* tetragonal BiGeSbTe₄ [I4̄m2]: r²SCAN unit-cell volume (14 atoms) 460.6 Å³, volume per atom 32.90 Å³
* tetragonal Zr₄CuGa [P4/mcc]: r2SCAN+rVV10 conventional cell volume (Z = 2) 234.7 Å³